Computed values

1. V2W (P-3m1, #164): r2SCAN unscreened plasma energy of free electrons 6.18 eV, lowest plasmon 10.96 eV, sunlight absorbed by an opaque piece 36 %, daylight through a 10 nm film 18 %, width of hyperbolic range 0.00 eV, mean interband ε2 from 800 to 2500 nm 37